With r²SCAN, we obtain for In2IrO5 (indium iridium oxide) (C2/m) (remark: the magnetic order is undecided) a magnetic moment of 0.09 μB per formula unit.
With r²SCAN, we obtain for Cs2AgCuCl5 (cesium silver copper chloride) (P4/mmm) a magnetic moment of 0.00 μB per formula unit.
Calculations on V2TaNbO8 (vanadium tantalum niobium oxide) (Immm) with r²SCAN (remark: another spin order may be lower) yield a magnetic moment of 4.00 μB per formula unit.
Calculations on Sc3Be8P8 (C2/m) with r²SCAN yield a magnetic moment of 0.00 μB per formula unit.
Calculations on intermetallic Ni4Pd3Cu (R-3m) with r²SCAN yield a magnetic moment of 4.05 μB per formula unit.
Calculations on Mn5Ge (manganese germanide) (P-1) with r²SCAN yield a magnetic moment of 0.00 μB per formula unit.
With r²SCAN, we obtain for La2RuRh4B4 (lanthanum ruthenium rhodium boride) (Fmmm) a magnetic moment of 0.00 μB per formula unit.
With r²SCAN, we obtain for RbK2VO4 (rubidium potassium vanadium oxide) (P-1) a magnetic moment of 0.00 μB per formula unit.